Simulation summary

crystal, symmetry, system, functional, remark, result
monoclinic hafnium dioxide, -, hydrogen-carbon pair (H_i–C_O), r2SCAN meta-GGA, C_O–H_i(+7) may not be converged; C_O–H_i(+5) may not be converged, charge-state transition level (7+/5+) referenced to the VBM 0.57 eV
SrCu2GeS4, P3221, germanium-site antimony, HSE06 hybrid DFT, -, charge-state transition level (+/0) referenced to the VBM 1.26 eV; charge-state transition level (+/0) under the CBM 1.12 eV; charge-state transition level (0/−) referenced to the VBM 1.37 eV; charge-state transition level (0/−) under the CBM 1.02 eV
NH4ScAs2O7, P21/c, "arsenic-site silicon, 4e site (0.13, 0.59, 0.83)", HSE06 hybrid DFT, "The perfect crystal gains by a distortion that a defect or a carrier set off in another calculation, so it is probably unstable at 0 K, and these numbers are for the undistorted form", charge-state transition level (+/0) referenced to the VBM 0.57 eV; charge-state transition level (+/0) under the CBM 5.32 eV; charge-state transition level (0/−) referenced to the VBM 1.43 eV; charge-state transition level (0/−) under the CBM 4.46 eV
Sr2GaSiP, P21/m, interstitial hydrogen, r²SCAN+rVV10 with HSE06 band edges, -, charge-state transition level (+/−) referenced to the VBM 0.30 eV; charge-state transition level (+/−) under the CBM 0.14 eV
orthorhombic bismuth orthotantalate, -, bismuth on the tantalum site, r²SCAN with HSE06 band edges, further charges may be stable, charge-state transition level (2+/0) referenced to the VBM 0.29 eV; charge-state transition level (2+/0) under the CBM 4.16 eV; charge-state transition level (0/2−) referenced to the VBM 2.29 eV; charge-state transition level (0/2−) under the CBM 2.16 eV
Hf3SnO8, P2, tin-site aluminum, DD-RSH-CAM, -, charge-state transition level (0/−) referenced to the VBM 2.25 eV; charge-state transition level (0/−) under the CBM 4.56 eV
Bi12TiO20, I23, Sn on Bi's site, r²SCAN with HSE06 band edges, -, charge-state transition level (+/−) referenced to the VBM 2.09 eV; charge-state transition level (+/−) under the CBM 1.44 eV
V2O3(SeO4)2, C2/c, "oxygen-site carbon, 8f (0.24, 0.15, 0.28)", r²SCAN with HSE06 band edges, further charges may be stable, charge-state transition level (2+/+) referenced to the VBM 2.46 eV; charge-state transition level (2+/+) under the CBM 1.27 eV